| Crystal | Space group | System | Method | Remark | Result | observed |
|---|---|---|---|---|---|---|
| CaO<sub>12</sub>Ti<sub>4</sub>Y<sub>3</sub> | P1 | - | HSE06 | - | calculated band gap 1.60 eV | - |
| Ca<sub>2</sub>CdSb<sub>2</sub> | Pnma | 300 K | r²SCAN+rVV10 | - | median phonon MFP for thermal transport 11 nm; median v<sub>g</sub> of heat-carrying phonons 1.9 km s⁻¹; median relaxation time of heat-carrying phonons 5.8 ps | - |
| GdLa<sub>15</sub>O<sub>24</sub> | C2 | - | HSE06 | - | calculated minimum direct energy gap 5.08 eV | - |
| chalcopyrite GeSb<sub>2</sub>Zn | - | n-type conduction | HSE06 + spin-orbit coupling | - | maximum PF/τ at room temperature with a Seebeck coefficient of at least 100 μV/K in magnitude 12 ×10¹⁰ W/(m K² s); maximum PF/τ at 600 K with a Seebeck coefficient of at least 100 μV/K in magnitude 47 ×10¹⁰ W/(m K² s) | - |
| AlB<sub>4</sub>Ta | Immm | - | r²SCAN | metallic, and in good metals electrons carry most of the heat | bulk-to-shear modulus ratio 1.37; longitudinal acoustic velocity 7.93 km s⁻¹; transverse wave speed c<sub>T</sub> 4.82 km s⁻¹; Debye sound velocity v<sub>D</sub> 5.33 km s⁻¹; Debye temperature T<sub>D</sub> 767 K; minimum phonon thermal conductivity 2.3 W m-1 K-1 | - |
| HgO<sub>8</sub>PbTc<sub>2</sub> | R-3m | - | r²SCAN | - | occupation n_4d per Tc atom 4.2; Tc 4d-band center vs. VBM (occupied states) -6.33 eV; occupation n_2p per O atom 4.6; O 2p-band center vs. VBM (occupied states) -4.03 eV | - |
| cubic FeCo (110)/rhombohedral BaTiO<sub>3</sub> (11-20) interface | - | - | r²SCAN+rVV10 | this method failed a lab check: work of separation | ideal work of separation 1.57 J/m² | - |
| ordered Mg<sub>0.5</sub>Zn<sub>0.5</sub>Te<sub>0.5</sub>Se<sub>0.5</sub> | R3m | V<sub>Te</sub>, growth conditions giving the lowest defect formation energy | r²SCAN+rVV10 with HSE06 band edges | - | formation energy at the VBM for charge state +2 0.49 eV; formation energy at the VBM for charge state +1 2.02 eV; formation energy at the VBM for charge state 0 2.66 eV; formation energy at the VBM for charge state -1 4.60 eV; formation energy at the VBM for charge state -2 6.54 eV; formation energy at the VBM for charge state -3 9.65 eV | - |
| Br<sub>12</sub>OsSe<sub>2</sub> | C2/m | - | rVV10 | - | mean atomic volume 30.6 Å³ per atom | - |
| Ga2HfTaN5 | Pc | - | r²SCAN | - | crystal density 9.12 g/cm^3; crystal binding energy relative to isolated atoms 5.95 eV/atom | - |
| Br<sub>6</sub>Mn<sub>2</sub>RbTl | C2/c | - | r²SCAN+U+rVV10 | - | electric field gradient V<sub>zz</sub> at Rb 3.09 ×10²¹ V/m²; EFG asymmetry parameter η at the Rb site 0.13; magnitude of the Rb quadrupole coupling constant 9.98 MHz; frequency of the uppermost Rb NQR line 5.00 MHz; electric field gradient V<sub>zz</sub> at Tl -7.92 ×10²¹ V/m²; EFG asymmetry parameter η at the Tl site 0.69 | - |
| Fe<sub>2</sub>Pt<sub>8</sub>Ta | C2/m | - | r²SCAN + spin-orbit coupling | - | magnetocrystalline anisotropy constant 3.16 MJ/m³; anisotropy field 14 T; magnetic hardness parameter κ 3.53; upper limit of the energy product 63 kJ/m³; spin magnetization 0.56 T | - |
| CsNb<sub>2</sub>NdO<sub>7</sub> | P4/mmm | - | r²SCAN | - | electric field gradient V<sub>zz</sub> at Cs 1.82 ×10²¹ V/m²; EFG asymmetry parameter η at the Cs site 0.00; magnitude of the Cs quadrupole coupling constant 0.151 MHz; frequency of the uppermost Cs NQR line 0.032 MHz; electric field gradient V<sub>zz</sub> at Nb -6.98 ×10²¹ V/m²; EFG asymmetry parameter η at the Nb site 0.00 | - |
| CdS | P42/mnm | - | r²SCAN+rVV10 shifted to the HSE06 gap | - | calculated optical absorption onset relative to E<sub>g</sub> 0.02 eV; direct absorption onset at α = 10 μm⁻¹ 3.52 eV; direct optical absorption coefficient α at λ = 589 nm 0.00 per μm; ideal solar cell efficiency η (thickness L = 0.5 μm, direct absorption) 15.3 % | - |
| YPd15Bi4 | P4/mmm | - | r²SCAN | - | calculated band gap 0.00 eV | - |
| rocksalt columbium carbide | Fm-3m | - | r²SCAN | - | elastic tensor component C<sub>33</sub> 679 GPa; elastic tensor component C<sub>44</sub> 182 GPa; elastic tensor component C<sub>66</sub> 182 GPa | C44 150 GPa (rock salt, single crystal) |